Within PET-OMat-S (machine-learned potential), NiCu2Sn [Amm2, no. 38] is found to have a conventional cell volume of 221.5 Å³, a number of atoms in the cell of 16 and a volume per atom of 13.84 Å³.

NaSi(CN2)N [Pbca, no. 61] was studied in r²SCAN, where its unit-cell volume (48 atoms) equals 611.5 Å³.

Within r2SCAN+D3(BJ), cubic ZnS is found to have a unit cell volume (Z = 4) of 153.3 Å³ and a volume per atom of 19.16 Å³.

Within r2SCAN+rVV10, Cs2TiI2Br4 [I4/mmm, no. 139] is found to have a unit-cell volume (Z = 2) of 651.8 Å³.